Q: What does r2SCANh give for EuMoO4 [I41/a]?
A: The magnetic moment is 7.00 μB per formula unit.

Q: What does DFT (LDA) give for Fe3Pd8 [C2/m]?
A: The net magnetic moment per f.u. is 11.74 μB.

Task: estimate the r2SCAN+rVV10 result for AgCuILa2 [P-6m2].
Answer: magnetic moment 0.00 μB per formula unit

Q: What does DFT-r2SCAN give for Mo3N6W [P-62m]?
A: The magnetic moment per formula unit is 0.00 μB.